Calculated properties

HSE06 run on LaAlO3 glass, Ag_i, site-averaged (remark: this method missed its lab check; a learned potential made the glass; often inside a band) finished: vertical level above valence band (charge +2 to +3) = -0.54 eV, vertical level below conduction band (charge +2 to +3) = 5.82 eV
HSE06 run on InGaZnO4 glass, Ir_Ga, site-averaged (remark: this method missed its lab check; a learned potential made the glass) finished: vertical level above valence band (charge -1 to 0) = 1.78 eV, vertical level below conduction band (charge -1 to 0) = 0.89 eV, vertical level above valence band (charge -2 to -1) = 2.17 eV, vertical level below conduction band (charge -2 to -1) = 0.52 eV
HSE06 run on HfSiO4 glass, Nb_Hf, site-averaged (remark: this method missed its lab check; a learned potential made the glass; often inside a band) finished: vertical level above valence band (charge 0 to -1) = 6.00 eV, vertical level below conduction band (charge 0 to -1) = -0.06 eV
HSE06 run on amorphous Ta2O5, Os on Ta's site, mean over sites (remark: this method missed its lab check; a learned potential made the glass) finished: vertical level above valence band (charge -3 to -2) = 3.61 eV, vertical level below conduction band (charge -3 to -2) = 1.28 eV
HSE06 run on Sc2O3 glass, electrons trapped by the film itself, site-averaged (remark: this method missed its lab check; a learned potential made the glass) finished: vertical level above valence band (charge -1 to 0) = 3.86 eV, vertical level below conduction band (charge -1 to 0) = 1.63 eV, vertical level above valence band (charge -2 to -1) = 4.60 eV, vertical level below conduction band (charge -2 to -1) = 0.88 eV
HSE06 run on SiO2 glass, Pt_Si, site-averaged (remark: this method missed its lab check; a learned potential made the glass; HSE06 spreads holes too much in silica) finished: vertical level above valence band (charge -1 to 0) = 2.23 eV, vertical level below conduction band (charge -1 to 0) = 5.27 eV, vertical level above valence band (charge -1 to -2) = 6.76 eV, vertical level below conduction band (charge -1 to -2) = 0.73 eV, vertical level above valence band (charge -2 to -1) = 4.11 eV, vertical level below conduction band (charge -2 to -1) = 3.38 eV
HSE06 run on AlN glass, Fe_Al, site-averaged (remark: this method missed its lab check in oxides; a learned potential made the glass) finished: vertical level above valence band (charge +1 to 0) = 1.33 eV, vertical level below conduction band (charge +1 to 0) = 2.16 eV, vertical level above valence band (charge 0 to -1) = 2.90 eV, vertical level below conduction band (charge 0 to -1) = 0.61 eV, vertical level above valence band (charge -1 to 0) = 1.26 eV, vertical level below conduction band (charge -1 to 0) = 2.25 eV
HSE06 run on ZrSiO4 glass, Cl_i, site-averaged (remark: this method missed its lab check; a learned potential made the glass; only 3 of 6 sites gave a value) finished: vertical level above valence band (charge +1 to 0) = 5.53 eV, vertical level below conduction band (charge +1 to 0) = 0.12 eV, vertical level above valence band (charge -1 to 0) = 0.16 eV, vertical level below conduction band (charge -1 to 0) = 5.48 eV
HSE06 run on amorphous La2O3, In on La's site, mean over sites (remark: this method missed its lab check; a learned potential made the glass) finished: vertical level above valence band (charge +1 to 0) = 2.29 eV, vertical level below conduction band (charge +1 to 0) = 2.42 eV, vertical level above valence band (charge -1 to 0) = 1.79 eV, vertical level below conduction band (charge -1 to 0) = 2.94 eV, vertical level above valence band (charge -1 to -2) = 4.13 eV, vertical level below conduction band (charge -1 to -2) = 0.60 eV
HSE06 run on Hf2Si2N2O5 glass, Ni_Si, site-averaged (remark: this method missed its lab check in oxides; a learned potential made the glass; only 2 of 6 sites gave a value) finished: vertical level above valence band (charge +1 to 0) = 2.40 eV, vertical level below conduction band (charge +1 to 0) = 1.84 eV, vertical level above valence band (charge 0 to +1) = 0.31 eV, vertical level below conduction band (charge 0 to +1) = 3.93 eV, vertical level above valence band (charge -2 to -3) = 5.00 eV, vertical level below conduction band (charge -2 to -3) = -0.54 eV
HSE06 run on Al2SiO5 glass, C_Si, site-averaged (remark: this method missed its lab check; a learned potential made the glass; HSE06 spreads holes too much in silica; often inside a band) finished: vertical level above valence band (charge -1 to -2) = 7.02 eV, vertical level below conduction band (charge -1 to -2) = -1.28 eV
HSE06 run on Al2HfO5 glass, Co_Al, site-averaged (remark: this method missed its lab check; a learned potential made the glass; only 2 of 6 sites gave a value) finished: vertical level above valence band (charge -1 to -2) = 6.27 eV, vertical level below conduction band (charge -1 to -2) = -0.33 eV
HSE06 run on Al2MgO4 glass, V_O, site-averaged (remark: this method missed its lab check; a learned potential made the glass) finished: vertical level above valence band (charge +1 to +2) = 1.39 eV, vertical level below conduction band (charge +1 to +2) = 3.78 eV, vertical level above valence band (charge +1 to 0) = 5.00 eV, vertical level below conduction band (charge +1 to 0) = 0.18 eV, vertical level above valence band (charge 0 to +1) = 1.57 eV, vertical level below conduction band (charge 0 to +1) = 3.60 eV
HSE06 run on Al2O3 glass, B_i, site-averaged (remark: this method missed its lab check; a learned potential made the glass) finished: vertical level above valence band (charge +2 to +3) = 0.70 eV, vertical level below conduction band (charge +2 to +3) = 4.76 eV, vertical level above valence band (charge +1 to +2) = 0.23 eV, vertical level below conduction band (charge +1 to +2) = 5.26 eV
HSE06 run on SiN1.333 glass, B_i, site-averaged (remark: this method missed its lab check in oxides; a learned potential made the glass; only 1 of 6 sites gave a value) finished: vertical level above valence band (charge +1 to +2) = -0.40 eV, vertical level below conduction band (charge +1 to +2) = 4.31 eV
HSE06 run on ZrO2 glass, Ag_i, site-averaged (remark: this method missed its lab check; a learned potential made the glass) finished: vertical level above valence band (charge 0 to -1) = 4.80 eV, vertical level below conduction band (charge 0 to -1) = 0.38 eV, vertical level above valence band (charge -1 to 0) = 2.94 eV, vertical level below conduction band (charge -1 to 0) = 2.24 eV
HSE06 run on Si2N2O glass, Ni_i, site-averaged (remark: this method missed its lab check in oxides; a learned potential made the glass; only 2 of 6 sites gave a value) finished: vertical level above valence band (charge +1 to 0) = 3.78 eV, vertical level below conduction band (charge +1 to 0) = 1.15 eV
HSE06 run on amorphous La2Si2O7, interstitial Cl, mean over sites (remark: this method missed its lab check; a learned potential made the glass; only 1 of 6 sites gave a value) finished: vertical level above valence band (charge 0 to +1) = -0.49 eV, vertical level below conduction band (charge 0 to +1) = 6.65 eV